Calculated properties

Calculations on trigonal PbBiSbO6 [P312] with r2SCAN yield a conventional cell volume (9 atoms) of 138.6 Å³ and a volume per atom of 15.40 Å³.

With PET-OMat-S (machine-learned potential), we obtain for TaNb5N6 [R32] a conventional cell volume (hexagonal axes) of 399.0 Å³ and a number of atoms in the cell of 36.

Calculations on fcc Ni with AM05 yield a conventional cell volume of 41.22 Å³, a number of atoms in the cell of 4 and a volume per atom of 10.31 Å³.

With r2SCAN+rVV10, we obtain for monoclinic Rb2HfBr4F2 [C2/m] a conventional cell volume (Z = 2) of 501.8 Å³ and a volume per atom of 27.88 Å³.

With r2SCAN, we obtain for Hf8C2N3 [C2/m] a conventional cell volume of 378.8 Å³ and a number of formula units Z of 2.

With HSE06, we obtain for tetragonal Hg5S4Te [I-4m2] a conventional cell volume of 554.0 Å³, a number of formula units Z of 2 and a volume per atom of 27.70 Å³.

Calculations on antiperovskite La3InO [Pm-3m] with r2SCAN yield a conventional cell volume of 131.5 Å³, a number of atoms in the cell of 5 and a volume per atom of 26.31 Å³.

Calculations on trigonal Al15Ge16VO48 [P312] with r2SCAN yield a conventional cell volume (80 atoms) of 937.6 Å³.